Computed values

r2SCAN predicts that La3CuSiSe7 [P6_3, hexagonal] has a La rms vibrational amplitude per axis at 0 K of 3.7 pm and a La rms vibrational amplitude per axis at 300 K of 8.9 pm.

r2SCAN gives chalcopyrite ZnSnAs2 [I-42d, tetragonal] a Zn rms vibrational amplitude per axis at 0 K of 4.8 pm, a Zn rms vibrational amplitude per axis at 300 K of 11.0 pm, an As rms vibrational amplitude per axis at 0 K of 4.2 pm, an As rms vibrational amplitude per axis at 300 K of 9.4 pm, a Sn rms vibrational amplitude per axis at 0 K of 3.8 pm and a Sn rms vibrational amplitude per axis at 300 K of 9.5 pm.

r2SCAN predicts that Ag2ZnSiS4 [Pc, monoclinic] has an Ag rms vibrational amplitude per axis at 0 K of 5.5 pm and an Ag rms vibrational amplitude per axis at 300 K of 16.7 pm.

r2SCAN predicts that BaP4Te2 [Pnma, orthorhombic] has a P rms vibrational amplitude per axis at 0 K of 5.0 pm, a P rms vibrational amplitude per axis at 300 K of 10.0 pm, a Te rms vibrational amplitude per axis at 0 K of 4.3 pm, a Te rms vibrational amplitude per axis at 300 K of 11.8 pm, a Ba rms vibrational amplitude per axis at 0 K of 4.4 pm and a Ba rms vibrational amplitude per axis at 300 K of 12.2 pm.

r2SCAN gives calcite-type ScBO3 a B rms vibrational amplitude per axis at 0 K of 5.1 pm, a B rms vibrational amplitude per axis at 300 K of 6.7 pm, an O rms vibrational amplitude per axis at 0 K of 5.4 pm, an O rms vibrational amplitude per axis at 300 K of 7.5 pm, a Sc rms vibrational amplitude per axis at 0 K of 4.1 pm and a Sc rms vibrational amplitude per axis at 300 K of 6.5 pm.

r2SCAN gives ZnSnSbP [Cc, monoclinic] a Sb rms vibrational amplitude per axis at 0 K of 3.9 pm and a Sb rms vibrational amplitude per axis at 300 K of 9.9 pm.